Simulation summary

r²SCAN+rVV10 gives CsHF (space group I4/mmm) a mean electron mass of 0.80 electron masses.
r²SCAN gives RbNdO2 (space group R-3m) a mean electron mass of 0.62 electron masses.
r²SCAN+rVV10 gives In8Te12S3 (space group C2/c) a mean electron mass of 0.46 electron masses.
r²SCAN+rVV10 gives Ba2SrI6 (space group P-62m) a mean electron mass of 0.52 electron masses.
r²SCAN+U+rVV10 gives CrSbI6 (space group C2) a mean electron mass of 1.90 electron masses.
r²SCAN+rVV10 predicts that Rb2LaDyS4 (space group P2/m) has a mean electron mass of 0.63 electron masses.
DFT-LDA predicts that Mg2CdGeO4 (space group Cm) (remark: doubtful: the gap is so narrow that the bands may be inverted) has a mean electron mass of 0.43 electron masses.
r²SCAN gives LuMg2MnH8 (space group P-3m1) a mean electron mass of 0.63 electron masses.
vdW-DF3-opt1 predicts that MgCd3SSe3 (space group P3m1) has a mean electron mass of 0.10 electron masses.
r²SCAN predicts that Gd(OH)Se (space group P21/m) has a mean electron mass of 4.90 electron masses.
r²SCAN predicts that MgSn2S2Se (space group Immm) (remark: doubtful: the gap is so narrow that the bands may be inverted) has a mean electron mass of 0.25 electron masses.
r²SCAN gives NaZnP (space group P-6m2) (remark: doubtful) a mean electron mass of 0.41 electron masses.
r²SCAN gives Ba2Cu2STeSe (space group Cm) (remark: doubtful) a mean electron mass of 0.55 electron masses.
r²SCAN gives KNa2NiO2 (space group P21/c) a mean electron mass of 28.00 electron masses.
r²SCAN predicts that Sb3O4Cl (space group P2/c) has a mean electron mass of 1.00 electron masses.
r²SCAN predicts that CaHg3F8 (space group Pm-3m) has a mean electron mass of 0.43 electron masses.
r²SCAN+rVV10 gives C16H13ClO2S (space group P-1) a mean electron mass of 8.50 electron masses.
GGA-PBEsol gives Li3PSSe3 (space group Cm) a mean electron mass of 1.19 electron masses.
vdW-DF3-opt2 gives ScSiSe3 (space group R-3) a mean electron mass of 0.98 electron masses.
r²SCAN gives Ca2LaNbO6 (space group P21/c) a mean electron mass of 1.40 electron masses.
r²SCAN+U+rVV10 predicts that LiTl2TiBr6 (space group C2/m) has a mean electron mass of 4.60 electron masses.
r²SCAN+rVV10 gives CsTaPS6 (space group P21/c) a mean electron mass of 11.00 electron masses.
r²SCAN+rVV10 gives B3N2As (space group R32) a mean electron mass of 0.86 electron masses.
r²SCAN+rVV10 gives KCmSiSe4 (space group P21) a mean electron mass of 19.00 electron masses.